Calculated properties

DFT (r2SCAN) predicts that PtRu$_2$Zr$_3$ in No. 123 has an elastic tensor component C$_{11}$ of 288 GPa, an elastic tensor component C$_{12}$ of 117 GPa, an elastic tensor component C$_{13}$ of 156 GPa, an elastic tensor component C$_{33}$ of 239 GPa, an elastic tensor component C$_{44}$ of 55.6 GPa and an elastic tensor component C$_{66}$ of 51.3 GPa.
DFT (r2SCAN) gives PtSc$_2$Si in No. 11 an elastic tensor component C$_{44}$ of 75.0 GPa, an elastic tensor component C$_{55}$ of 47.0 GPa, an elastic tensor component C$_{66}$ of 84.3 GPa, an elastic tensor component C$_{15}$ of 18.5 GPa, an elastic tensor component C$_{25}$ of -1.2 GPa and an elastic tensor component C$_{35}$ of 3.3 GPa.
DFT (r2SCAN) gives FePtAl2 in Fm-3m an elastic tensor component C$_{11}$ of 235 GPa, an elastic tensor component C$_{12}$ of 117 GPa and an elastic tensor component C$_{44}$ of 114 GPa.
r²SCAN+rVV10 predicts that AgY$_5$Te$_4$ in No. 87 has an elastic tensor component C$_{11}$ of 131 GPa, an elastic tensor component C$_{12}$ of 38.3 GPa, an elastic tensor component C$_{13}$ of 18.3 GPa, an elastic tensor component C$_{33}$ of 164 GPa, an elastic tensor component C$_{44}$ of 20.9 GPa and an elastic tensor component C$_{66}$ of 35.2 GPa.
r²SCAN+U and HSE06 predicts that FeNa$_4$O$_3$ in No. 9 has an elastic tensor component C$_{46}$ of 4.1 GPa.
DFT (r2SCAN) predicts that LaTeO$_4$F in No. 12 has an elastic tensor component C$_{46}$ of 2.3 GPa.
DFT (r2SCAN) gives FeCr$_3$Nb$_2$ in No. 166 an elastic tensor component C$_{11}$ of 318 GPa, an elastic tensor component C$_{12}$ of 183 GPa, an elastic tensor component C$_{13}$ of 148 GPa, an elastic tensor component C$_{33}$ of 352 GPa, an elastic tensor component C$_{44}$ of 81.3 GPa and an elastic tensor component C$_{14}$ of 4.2 GPa.
r²SCAN+rVV10 predicts that In$_2$SrBa$_2$Sb$_4$ in No. 12 has an elastic tensor component C$_{44}$ of 13.9 GPa, an elastic tensor component C$_{55}$ of 18.8 GPa, an elastic tensor component C$_{66}$ of 21.3 GPa, an elastic tensor component C$_{15}$ of -0.7 GPa, an elastic tensor component C$_{25}$ of -1.8 GPa and an elastic tensor component C$_{35}$ of 3.2 GPa.
DFT (r2SCAN) gives Cu2GaAl3 in P-4m2 an elastic tensor component C$_{11}$ of 186 GPa, an elastic tensor component C$_{12}$ of 54.9 GPa, an elastic tensor component C$_{13}$ of 74.4 GPa, an elastic tensor component C$_{33}$ of 167 GPa, an elastic tensor component C$_{44}$ of 67.2 GPa and an elastic tensor component C$_{66}$ of 47.0 GPa.
DFT (r2SCAN) gives 2H-gallium(III) arsenide an elastic tensor component C$_{11}$ of 141 GPa, an elastic tensor component C$_{12}$ of 45.0 GPa, an elastic tensor component C$_{13}$ of 27.9 GPa, an elastic tensor component C$_{33}$ of 165 GPa and an elastic tensor component C$_{44}$ of 38.5 GPa.
r²SCAN+rVV10 gives C12H4B2Br2Cl4 in C2/c an elastic tensor component C$_{46}$ of 1.8 GPa.
DFT (r2SCAN) gives LaBN2 in P-1 an elastic tensor component C$_{11}$ of 187 GPa, an elastic tensor component C$_{12}$ of 105 GPa, an elastic tensor component C$_{13}$ of 108 GPa, an elastic tensor component C$_{22}$ of 188 GPa, an elastic tensor component C$_{23}$ of 74.4 GPa and an elastic tensor component C$_{33}$ of 277 GPa.
DFT (r2SCAN) gives Zn$_4$ScLa in No. 191 an elastic tensor component C$_{11}$ of 161 GPa, an elastic tensor component C$_{12}$ of 44.0 GPa, an elastic tensor component C$_{13}$ of 33.3 GPa, an elastic tensor component C$_{33}$ of 131 GPa and an elastic tensor component C$_{44}$ of 32.0 GPa.
DFT (r2SCAN) predicts that MnCrB in No. 70 has an elastic tensor component C$_{11}$ of 507 GPa, an elastic tensor component C$_{12}$ of 67.1 GPa, an elastic tensor component C$_{13}$ of 79.0 GPa, an elastic tensor component C$_{22}$ of 468 GPa, an elastic tensor component C$_{23}$ of 98.0 GPa and an elastic tensor component C$_{33}$ of 448 GPa.
r²SCAN+rVV10 predicts that PtLa$_4$AsTe$_2$ in No. 10 has an elastic tensor component C$_{46}$ of 10.1 GPa.
DFT (r2SCAN) predicts that GaIn$_2$Ca$_8$ in No. 12 has an elastic tensor component C$_{44}$ of 27.6 GPa, an elastic tensor component C$_{55}$ of 13.6 GPa, an elastic tensor component C$_{66}$ of 24.2 GPa, an elastic tensor component C$_{15}$ of -6.2 GPa, an elastic tensor component C$_{25}$ of 1.4 GPa and an elastic tensor component C$_{35}$ of 1.5 GPa.